DFT results

[r2SCAN] YBiO2F2 in P-4m2, neutral F vacancy, F-rich: unrelaxed defect formation energy = 5.83 eV, change in total magnetic moment = 1 μB
[r2SCAN] LaNiIn intermetallic in P-62m, point defect V_La^×, La-rich: unrelaxed defect formation energy = 3.69 eV, change in total magnetic moment = 0.0 μB
[r2SCAN] Ca2RuIrO6 (calcium ruthenium iridium oxide) in C2/m, point defect V_Ir^×, Ir-rich: unrelaxed defect formation energy = 5.87 eV, change in total magnetic moment = 3 μB
[r2SCAN] Sr2Pt2In in C2/c, neutral Pt vacancy, Pt-rich: unrelaxed defect formation energy = 2.19 eV, change in total magnetic moment = 0.0 μB
[r2SCAN] NbVO5 (niobium vanadium oxide) in Pnma, point defect v_V^×, V-rich: unrelaxed defect formation energy = 17.51 eV, change in total magnetic moment = 1 μB
[r2SCAN+rVV10] CsAuO in I4/mmm, neutral O vacancy, O-rich: unrelaxed defect formation energy = 3.35 eV, change in total magnetic moment = 0.0 μB
[r2SCAN] ordered Ge0.125Si0.875 in P-43m, point defect V_Si^×, site 4e at 0.25 0.25 0.25, Si-rich: unrelaxed defect formation energy = 3.95 eV, change in total magnetic moment = 0.0 μB
[r2SCAN] L10 MnGa in P4/mmm, neutral Ga vacancy, Ga-rich: unrelaxed defect formation energy = 1.99 eV
[r2SCAN] Hf5Al3N (hafnium aluminum nitride) in P63/mcm, point defect V_Al^×, Al-rich: unrelaxed defect formation energy = 3.05 eV
[r2SCAN] Cu3Sn intermetallic in P63/mmc, point defect V_Sn^×, Sn-rich (remark: ends as Cu on Sn's site beside a vacancy of Cu): unrelaxed defect formation energy = 1.67 eV, change in total magnetic moment = 0.0 μB
[r2SCAN] La2Mg16Ag intermetallic in R3m, point defect V_Mg^×, site 9b at 0.17 0.83 0.85, Mg-rich: unrelaxed defect formation energy = 1.22 eV, change in total magnetic moment = 0.0 μB
[r2SCAN] ordered CoGa0.5Al0.5 in P4/mmm, point defect V_Ga^×, Ga-rich (remark: ends as Co on Ga's site beside a vacancy of Co): unrelaxed defect formation energy = 2.66 eV, change in total magnetic moment = 2.1 μB
[r2SCAN] YNiAl4Ge2 in R-3m, neutral Al vacancy, site 6c at 0 0 0.42, Al-rich: unrelaxed defect formation energy = 2.80 eV, change in total magnetic moment = 0.0 μB
[r2SCAN] Gd2ReO5 (gadolinium rhenium oxide) in P4/n, point defect V_Gd^×, Gd-rich: unrelaxed defect formation energy = 13.13 eV, change in total magnetic moment = 6 μB
[r2SCAN] MnSrSbF in P4/nmm, point defect V_F^×, F-rich: unrelaxed defect formation energy = 6.59 eV, change in total magnetic moment = 1 μB
[r2SCAN] HfNb2Si2 (hafnium niobium silicide) in P4/mbm, point defect V_Hf^×, Hf-rich: unrelaxed defect formation energy = 3.80 eV, change in total magnetic moment = 0.0 μB
[r2SCAN] SrMgS2O8 in R-3, point defect V_Sr^×, Sr-rich: unrelaxed defect formation energy = 12.23 eV, change in total magnetic moment = 2 μB
[r2SCAN] ordered Zr0.75Ti0.25N in R-3m, point defect V_Zr^×, site 3a at 0 0 0, Zr-rich: unrelaxed defect formation energy = 3.35 eV, change in total magnetic moment = 0.0 μB
[r2SCAN] Mn5Si3-type V5Si3, point defect v_V^×, site 4d at 1/3 2/3 0, V-rich: unrelaxed defect formation energy = 2.70 eV, change in total magnetic moment = 0.5 μB
[r2SCAN+rVV10] γ-GaSe in R3m, neutral Se vacancy, site 3a at 0 0 0.48, Se-rich: unrelaxed defect formation energy = 3.52 eV, change in total magnetic moment = 0.0 μB
[r2SCAN] Sc3Rh5B2 (scandium rhodium boride) in P4/mbm, point defect V_Sc^×, site 2a at 0 0 0, Sc-rich: unrelaxed defect formation energy = 4.04 eV, change in total magnetic moment = 0.0 μB
[r2SCAN] Sc2S3O12 in R-3c, point defect V_O^×, site 36f at 0.03 0.21 0.2, O-rich: unrelaxed defect formation energy = 3.72 eV, change in total magnetic moment = 0.0 μB
[r2SCAN] LaC6N9 in Cmcm, point defect V_N^×, site 8f at 0 0.34 0.01, N-rich: unrelaxed defect formation energy = 3.52 eV, change in total magnetic moment = 1 μB
[r2SCAN] LaCuSn intermetallic in P63/mmc, point defect V_Cu^×, Cu-rich: unrelaxed defect formation energy = 0.68 eV, change in total magnetic moment = 0.0 μB
[r2SCAN] Cr2C (chromium carbide) in Pnnm, point defect V_C^×, C-rich: unrelaxed defect formation energy = 1.34 eV, change in total magnetic moment = 0.0 μB
[r2SCAN] rock-salt MgS in Fm-3m, point defect V_S^×, S-rich: unrelaxed defect formation energy = 4.87 eV, change in total magnetic moment = 0.0 μB
[r2SCAN] Sc2GaN (scandium gallium nitride) in R-3m, point defect V_Ga^×, Ga-rich: unrelaxed defect formation energy = 1.99 eV
[r2SCAN] AlZnAsSe in R3m, point defect V_Al^×, Al-rich: unrelaxed defect formation energy = 4.78 eV
[r2SCAN+rVV10] SiAsSe3 in R-3, point defect V_As^×, As-rich: unrelaxed defect formation energy = 2.48 eV
[r2SCAN] Li2RhGa intermetallic in F-43m, point defect V_Ga^×, Ga-rich: unrelaxed defect formation energy = 3.19 eV, change in total magnetic moment = 0.0 μB
[r2SCAN] CaLu2O4 (calcium lutetium oxide) in Pnma, point defect V_O^×, site 4c at 0.37 0.25 0.52, O-rich: unrelaxed defect formation energy = 7.10 eV, change in total magnetic moment = 0.0 μB
[r2SCAN] CaAg9In2 intermetallic in R-3m, point defect V_In^×, In-rich: unrelaxed defect formation energy = 1.15 eV, change in total magnetic moment = 0.0 μB